Calculated properties

We ran r2SCAN + spin-orbit coupling on p-type transport in PbTiO4 (space group I41md) and found that its thermoelectric power at 600 K and a carrier density of 1e+18 cm⁻³ is 670 uV/K, its thermoelectric power at 600 K and a carrier density of 1e+19 cm⁻³ is 472 uV/K, its thermoelectric power at 600 K and a carrier density of 1e+20 cm⁻³ is 278 uV/K and its thermoelectric power at 600 K and a carrier density of 1e+21 cm⁻³ is 115 uV/K.